Calculated properties

Formula & Theory & Total energy change from the initial state [eV] \\
\hline
MgO: MgO with 3 N added, in charge state +1, structure fdd0ad & r2SCAN meta-GGA & -7.69 \\
Si: silicon with 1 P added and 3 Si removed, in charge state +1, structure 025eb3 & PBEsol & -1.30 \\
Ru: the Ru(0001) surface with 4 N added, structure 89cac3 & r2SCAN meta-GGA & -2.15 \\
HfO2: polar orthorhombic HfO2 with 1 N, 1 Ti and 1 H added, and 1 Hf and 2 O removed, in charge state +2, structure fb1b4d & PBEsol & -0.62 \\
SiC: 4H-SiC with 1 N added, and 1 C and 1 Si removed, in charge state −1, structure b1f64d & PBEsol & -1.82 \\